Calculated properties

r2SCAN+rVV10 predicts that KNdCdCl6 (P-31c, No. 163) (remark: 4f levels left out) has an E_hull of 69 meV/atom and a ρ of 3.07 g/cc.
r2SCAN with HSE06 band edges predicts that C on Sb's site in CaCuSb (P63/mmc) (in the growth that favours it most) has a formation energy (charge 0, Fermi level at VBM) of 2.75 eV and a formation energy (charge -1, Fermi level at VBM) of 2.75 eV.
r2SCAN + SOC gives Ag3AsS3 (R3c) a ratio of electrical conductivity to relaxation time at 900 K without doping of 0.0021 ×10¹⁸ per Ω m s.
hybrid DFT (HSE06) predicts that Ag2CdGeTe4 (I-4, No. 82) has a computed VBM–CBM gap of 0.82 eV.
DFT (r2SCAN) gives Cu3Nb2O8 (P-1, No. 2) a mean Cu on-site force constant of 217 N/m, a mean Nb on-site force constant of 586 N/m and a mean O on-site force constant of 230 N/m.
r2SCAN+rVV10 predicts that PaI3Br (C2/m, No. 12) has a cell volume per atom of 43.0 Å³ per atom.
DFT (r2SCAN) predicts that Ta4Nb4Pt (I4/mmm, No. 139) has a bandgap calculated with spin–orbit coupling (SOC) of 0.00 eV.
DFT (r2SCAN) gives SrMgNi8Sn4 (I422, No. 97) an imaginary part of the interband dielectric function at 3 eV of 10 and an imaginary part of the interband dielectric function at 5 eV of 8.8.
DFT (r2SCAN) gives Mg3GaAs3 (Pnma, No. 62) a V_zz at the Ga nucleus of 2.22 ×10²¹ V/m², a Ga-site field-gradient asymmetry parameter of 0.05, a magnitude of the Ga quadrupole coupling constant of 9.20 MHz and a highest Ga NQR frequency of 4.60 MHz.
r2SCAN+rVV10 predicts that Ni(111) on a TiN(001) substrate has an ideal work of separation of 2.78 J/m2, an adhesion work (no more than twice the surface energy of the metal) of 2.78 J/m2, a contact angle (CA) of 82.7 degrees and an equilibrium interfacial distance d_0 of 2.07 Å.
r2SCAN+rVV10 predicts that CuInTeS (I212121, No. 24) has a r2SCAN phonon thermal conductivity in the a direction at 300 K from Boltzmann transport theory of 6.07 W m-1 K-1, a κ_lat,b (300 K, BTE, r2SCAN) of 5.79 W m-1 K-1, a c-axis lattice thermal conductivity at 300 K from the Boltzmann transport equation with r2SCAN of 4.57 W m-1 K-1, a MFP below which phonons contribute 50% of κ_lat at 300 K (r²SCAN, BTE) of 100.6 nm, a κ_L (avg., isotopically pure, 300 K, r2SCAN-BTE) of 5.54 W m-1 K-1 and a four-phonon contribution to the total scattering rate of heat-carrying phonons at 300 K (dispersion-corrected r2SCAN) of 19.5 %.
r2SCAN shifted to the HSE06 gap gives Na3WO3N (Pmn21, No. 31) a refractive index in the long-wavelength limit of 1.75, a high-frequency dielectric constant ε_∞ of 3.06, a n(589 nm) of 1.78, an optical anisotropy Δn in the long-wavelength limit of 0.162, a birefringence at 589 nm of 0.180 and an Abbe's number of 31.